Mg4V2O9 [P-3c1]; DFT-r2SCAN; constant-volume heat capacity (Cv, 50 K) 20 J/(mol K); constant-volume heat capacity (Cv, 100 K) 81 J/(mol K); constant-volume heat capacity (Cv, 200 K) 202 J/(mol K); constant-volume heat capacity (Cv, 298 K) 272 J/(mol K); constant-volume heat capacity (Cv, 600 K) 342 J/(mol K); constant-volume heat capacity (Cv, 1000 K) 362 J/(mol K)